DFT results

[DFT (PBE)] ZrAg2Zn intermetallic in Fm-3m: unit cell volume (Z = 4) = 289.1 Å³
[r2SCAN meta-GGA] copper gallium oxide Cu5GaO4 in P21/m: unit cell volume = 223.4 Å³, number of formula units Z = 2
[r2SCAN+rVV10] rubidium mercury plutonium telluride RbHgPuTe3 in P21/m: unit cell volume (12 atoms) = 444.6 Å³
[r2SCAN meta-GGA] TmZrGa4 intermetallic in Imm2: unit cell volume = 219.2 Å³, number of atoms in the cell = 12
[PET-OMat-S (machine-learned potential)] α-ThSi2-type strontium disilicide: unit cell volume = 276.5 Å³, number of formula units Z = 4
[HSE06 hybrid DFT] Ta3Ag2 intermetallic in Fmmm: unit cell volume (20 atoms) = 352.6 Å³
[PBE0] barium manganite in P63mc: unit cell volume = 136.1 Å³, number of formula units Z = 2
[PET-MAD-S 1.6 (machine-learned potential)] Cs2SeF2Cl4 in I4/mmm: unit cell volume (18 atoms) = 515.8 Å³
[r2SCAN+U] titanium vanadium oxide Ti2V4O9 in P-3c1: unit cell volume = 309.0 Å³, number of formula units Z = 2
[r2SCAN meta-GGA] Ba2NiIrIn4 intermetallic in Amm2: unit cell volume (Z = 2) = 417.3 Å³
[DFT (PBE)] Ni2PI in R-3m: unit cell volume (hexagonal axes, 12 atoms) = 198.7 Å³
[HISS] Mg2Cu3P in R-3m: unit cell volume (hexagonal axes, Z = 3) = 256.1 Å³
[PET-OMat-S (machine-learned potential)] Ag3Cu3In2 intermetallic in Pmm2 (remark: doubtful: it relaxed to a cell whose proportions differ from the given one's by over 8%): unit cell volume (8 atoms) = 143.9 Å³
[r2SCAN meta-GGA] cesium strontium fluoride Cs2SrF4 in I4/mmm: unit cell volume (14 atoms) = 335.7 Å³
[PET-OMat-S (machine-learned potential)] hafnium tin silicide Hf5SnSi2 in I4/mcm: unit cell volume = 627.9 Å³, number of formula units Z = 4
[HSE03] scandium tantalum oxide Sc6TaO12 in R-3: unit cell volume (hexagonal axes, Z = 3) = 651.8 Å³
[DFT-LDA] silica in C2: unit cell volume (Z = 8) = 396.7 Å³
[DFT (PBEsol)] CoAsO3 in R3c: unit cell volume (hexagonal axes) = 310.8 Å³, number of formula units Z = 6
[PET-MAD-S 1.6 (machine-learned potential)] MgZrRhIn intermetallic in F-43m: unit cell volume = 289.6 Å³, number of atoms in the cell = 16
[HSE06 hybrid DFT] K2MnF2Cl4 in I4/mmm: unit cell volume = 431.2 Å³, number of formula units Z = 2, volume per atom = 23.96 Å³
[DFT (PBEsol)] Ni3Au3Sn2 intermetallic in R-3m: unit cell volume (hexagonal axes) = 380.1 Å³, number of formula units Z = 3, volume per atom = 15.84 Å³
[r2SCAN+D4] C3HSe in Cmcm: unit cell volume (Z = 8) = 590.4 Å³
[OFR2] CaLa2Ni2 in P2/m: unit cell volume (Z = 1) = 129.3 Å³
[r2SCAN meta-GGA] Mg2NBr in P-3m1: unit cell volume = 146.5 Å³, number of atoms in the cell = 8